Simulation summary

NiAl in R-3m by DFT (PBE) → volume of the conventional unit cell (hexagonal axes, Z = 3) 75.64 Å³
bcc Nb by PET-MAD-S 1.6 (machine-learned potential) → volume of the conventional unit cell (2 atoms) 36.45 Å³, volume per atom 18.22 Å³
FeMoB in Fmmm, #69 by DFT (PBE) → volume of the conventional unit cell 260.4 Å³, number of atoms in the cell 24
SBrF6B in Pnma, #62 by r2SCAN+D4 → volume of the conventional unit cell (Z = 4) 580.7 Å³, volume per atom 16.13 Å³
La4PbSi3O13 in P63, #173 by DFT (r2SCAN) → volume of the conventional unit cell (Z = 2) 596.4 Å³
Sc7Mg5 in Cm by DFT (r2SCAN) → volume of the conventional unit cell (24 atoms) 577.7 Å³
fergusonite LaNbO4 in C2/c by DFT (PBEsol) → volume of the conventional unit cell (Z = 4) 325.9 Å³
NiCoRuSi6 in P3m1, #156 by PET-OMat-S (machine-learned potential) → volume of the conventional unit cell 124.1 Å³, number of atoms in the cell 9, volume per atom 13.79 Å³
Pb4SiGe3 in Pmm2, #25 by SevenNet-l3i5 (machine-learned potential) (remark: doubtful: it relaxed to a cell whose proportions differ from the given one's by over 8%) → volume of the conventional unit cell 250.7 Å³, number of formula units Z 1
CsBaInSe3 in Cmcm by r2SCAN+rVV10 → volume of the conventional unit cell 900.2 Å³, number of formula units Z 4, volume per atom 37.51 Å³
NaTlSe2 in R-3m by r2SCAN+rVV10 → volume of the conventional unit cell (hexagonal axes, Z = 3) 299.3 Å³
VNdGe3 in P63/mmc, #194 by DFT (r2SCAN) → volume of the conventional unit cell 192.2 Å³, number of formula units Z 2
Ta4Os14Th11B2O20 in I4/mmm, #139 by DFT (r2SCAN) → volume of the conventional unit cell 1511 Å³, number of atoms in the cell 102
Pd3Ca2As in R-3m, #166 by hybrid DFT (HSE06) → volume of the conventional unit cell (hexagonal axes) 341.6 Å³, number of formula units Z 3
Te2MoO9 in Cmmm by DFT (PBEsol) → volume of the conventional unit cell (24 atoms) 350.6 Å³
InAgCa2 in Pmma, #51 by DFT (PBEsol) → volume of the conventional unit cell (Z = 2) 205.7 Å³, volume per atom 25.72 Å³
Ge3Sn2Se4Te in R3m, #160 by PET-OMAD-S (machine-learned potential) → volume of the conventional unit cell (hexagonal axes) 732.4 Å³, number of formula units Z 3, volume per atom 24.41 Å³
RhYMg in P-62m, #189 by PET-OMAD-S (machine-learned potential) → volume of the conventional unit cell (9 atoms) 179.9 Å³
BaTi3Ga5 in P4/mmm by DFT (r2SCAN) → volume of the conventional unit cell (18 atoms) 367.0 Å³, volume per atom 20.39 Å³
Al6CuZnBa2 in R-3m, #166 by DFT (PBEsol) → volume of the conventional unit cell (hexagonal axes, 30 atoms) 677.9 Å³
Cd2MgSe3 in P3m1 by r2SCAN+D3(BJ) → volume of the conventional unit cell 164.8 Å³, number of formula units Z 1
Bi4Se5 in P4/mmm by r2SCAN+rVV10 → volume of the conventional unit cell 259.1 Å³, number of formula units Z 1
Li2NaO9 in Imm2, #44 by DFT (LDA) → volume of the conventional unit cell (24 atoms) 232.4 Å³
Au2Mg2Ba in I4/mmm, #139 by hybrid DFT (HSE06) → volume of the conventional unit cell 256.5 Å³, number of atoms in the cell 10
Al4N3As in Pmm2, #25 by hybrid DFT (HSE06) → volume of the conventional unit cell (8 atoms) 100.7 Å³
Al2AgCuSe2Te2 in P1, #1 by TM → volume of the conventional unit cell 202.3 Å³, number of atoms in the cell 8
LaNaCsF5 in C2/c, #15 by DFT (r2SCAN) → volume of the conventional unit cell 739.8 Å³, number of formula units Z 4
Bi2Ba4O9 in P-1, #2 by DFT (r2SCAN) → volume of the conventional unit cell 525.9 Å³, number of atoms in the cell 30
chalcopyrite GaAgS2 in I-42d, #122 by PBEsol+D3 → volume of the conventional unit cell 330.1 Å³, number of atoms in the cell 16, volume per atom 20.63 Å³
TiHfN2S in I4mm, #107 by SCAN+rVV10 → volume of the conventional unit cell (Z = 2) 180.4 Å³, volume per atom 18.04 Å³
SnPb3 in P-4m2, #115 by r2SCAN+rVV10 → volume of the conventional unit cell 158.0 Å³, number of atoms in the cell 4
Mn2KAsTe in I4mm, #107 by r2SCAN+rVV10 → volume of the conventional unit cell (10 atoms) 258.8 Å³, volume per atom 25.88 Å³